Compound	Symmetry	Functional	Result
Y3PdMg2 intermetallic	No. 123	r2SCAN	cell volume V 151.9 Å³; number of formula units Z 1; volume per atom 25.32 Å³
Si7Ge	No. 215	r2SCAN	cell volume V 163.2 Å³; number of formula units Z 1
CaPtPb2O6	Cmmm	PET-OMat-S (machine-learned potential)	cell volume V 296.1 Å³; number of atoms in the cell 20
MgCuSe2	P-6m2	PBEsol	cell volume V (4 atoms) 86.73 Å³
Cd5HgSe4Te2	No. 156	rev-vdW-DF2	cell volume V 384.9 Å³; number of atoms in the cell 12; volume per atom 32.08 Å³
VPd2Cu	P4/mmm	rev-vdW-DF2	cell volume V (4 atoms) 54.64 Å³; volume per atom 13.66 Å³
GaBiS4	Cmmm	PBEsol	cell volume V 272.7 Å³; number of formula units Z 2; volume per atom 22.72 Å³
Sc5O7 (scandium oxide)	No. 12	r2SCAN	cell volume V (Z = 2) 262.3 Å³; volume per atom 10.93 Å³
CdI2 (cadmium iodide)	No. 12	r²SCAN+D3(BJ)	cell volume V (12 atoms) 434.4 Å³
CsIBr6	No. 12	r²SCAN+rVV10	cell volume V (16 atoms) 615.2 Å³
MnCo intermetallic	No. 187	MACE-MPA-0 (machine-learned potential)	cell volume V (Z = 1) 20.96 Å³
FeNiAs (iron nickel arsenide)	No. 189	SevenNet-0 (machine-learned potential)	cell volume V 112.3 Å³; number of atoms in the cell 9; volume per atom 12.48 Å³
NbSiCSn	No. 8	PBEsol	cell volume V (24 atoms) 384.7 Å³
ThAl2 intermetallic	No. 191	PBEsol	cell volume V (Z = 1) 68.37 Å³; volume per atom 22.79 Å³
Co2Pt5Ni3Si5	R3m	r2SCAN	cell volume V (hexagonal axes) 640.0 Å³; number of formula units Z 3
SrB2O4	No. 14	r²SCAN+rVV10	cell volume V 278.6 Å³; number of formula units Z 4
CaCNSb	R3m	PBE	cell volume V (hexagonal axes, Z = 3) 291.5 Å³
NaNbN2	I-42d	r²SCAN+rVV10	cell volume V 246.4 Å³; number of atoms in the cell 16
GdFe2Co4Si2 (gadolinium iron cobalt silicide)	No. 123	r2SCAN	cell volume V 121.3 Å³; number of atoms in the cell 9; volume per atom 13.48 Å³
Zr3S2 (zirconium sulfide)	No. 139	HSE06+D3(BJ)	cell volume V (Z = 2) 181.8 Å³; volume per atom 18.18 Å³
NH4In4IBr4	P21/m	r²SCAN+rVV10	cell volume V (Z = 2) 674.0 Å³
CuInSnTe4 (copper indium tin telluride)	No. 82	PET-MAD-S 1.6+D3(BJ) (machine-learned potential)	cell volume V (14 atoms) 451.3 Å³
CsNaF2 (cesium sodium fluoride)	No. 166	LDA	cell volume V (hexagonal axes) 209.2 Å³; number of formula units Z 3
Fe5Co2Ni5 intermetallic	No. 12	PET-OMat-S (machine-learned potential)	cell volume V 268.4 Å³; number of atoms in the cell 24